[r²SCAN+rVV10] Ti2Ni2SnSb (R3m): density = 7.38 g/cm³, cohesive energy = 4.91 eV/atom, states at Fermi level = 0.56 per eV per atom
[PBEsol+DMFT at 600 K with a fixed double counting, paramagnetic] VSeS (P3m1), double counting: fixed, kelvin: 600: paramagnet's gap by DMFT = 0.0 eV, mass enhancement by DMFT = 1.6, electronic heat capacity coefficient γ by DMFT, per formula unit = 14.3 mJ/(mol K²), paramagnet's largest lasting local moment along one axis by DMFT = 0.6 μB, largest instantaneous local moment along one axis by DMFT = 1.91 μB
[r²SCAN+rVV10] tetragonal scheelite BiVO₄ (I4₁/a): change of the mean refractive index with pressure = 6.29 10⁻³ per GPa, largest stress-optic coefficient = 21.11 per TPa, largest acousto-optic figure of merit for longitudinal sound = 7.40 10⁻¹⁵ s³/kg, largest Brillouin figure n⁷p²/ρv = 536.5 10⁻⁹ m² s/kg
[r²SCAN+U] VTcCl₆ (P3̄1m): net moment = 0.75 μB per atom
[LDA] LaIr₂ (Fd3̄m): density of states within about 0.2 eV of the Fermi level = 0.533 states/eV per atom
[r²SCANh] B₃AlN₄ (P3m1): computed smallest direct gap = 6.366 eV
[r2SCAN] NbC (P6̄m2), in the WC lattice: resistivity times mean free path, ρλ (in the basal plane) = 6.565 10⁻¹⁶ Ω m², resistivity times mean free path, ρλ (along c) = 7.216 10⁻¹⁶ Ω m²
[r2SCAN] SrCo₂Al₉ (P6/mmm): net moment = 0.00 μB per atom